Formula & Symmetry & System & Functional & Shear modulus μ [GPa] & E [GPa] \\
\hline
Ti$_2$Al$_5$Si & P4/mmm, tetragonal & - & DFT-PBE & 91 & 214 \\
Th$_2$IrSi$_3$ & P6/mmm, hexagonal & - & DFT (r2SCAN) & 80 & 202 \\
Cu$_2$B$_2$CS$_2$ & I4/m, tetragonal & non-spin-polarized & DFT-PBE & 16 & 44 \\
LaPtSb & P6$_3$mc, hexagonal & - & r²SCAN+rVV10 & 37 & 100 \\
CaHfO$_2$(OH)$_2$ & Pnc2, orthorhombic & non-spin-polarized & r²SCAN+rVV10 & 69 & 176 \\
LuIr$_3$ & P6$_3$/mmc, hexagonal & - & DFT-PBE & 63.3 & 173 \\
YRu & Pm$\bar{3}$m, cubic & - & DFT (r2SCAN) & 49 & 130 \\
Zr$_2$Be$_3$Si & P$\bar{6}$m2, hexagonal & - & DFT (r2SCAN) & 106 & 253 \\
Cs$_2$Ag$_3$InSe$_4$ & P4$_2$/nnm, tetragonal & - & r²SCAN+rVV10 & 14 & 35 \\
Ce$_2$AlCrO$_6$ & Fm$\bar{3}$m, cubic & - & DFT (r2SCAN) & 129 & 321 \\
Ti$_3$WC$_4$ & Pm$\bar{3}$m, cubic & - & DFT (r2SCAN) & 225 & 541 \\
NbRh & P4/mmm, tetragonal & - & DFT (r2SCAN) & 81 & 217 \\
BaUMoO$_7$ & Cmcm, orthorhombic & - & r²SCAN+rVV10 & 42 & 105 \\
W2Re2C3 & R-3m & - & DFT (r2SCAN) & 260 & 644 \\
ZnGaO(PO$_4$) & C2/m, monoclinic & - & DFT (r2SCAN) & 46 & 117 \\
CoZn & Pm$\bar{3}$m, cubic & - & DFT (r2SCAN) & 67.5 & 170 \\
Ti$_2$CH$_2$ & P$\bar{3}$m1, trigonal & - & DFT (r2SCAN) & 137 & 332 \\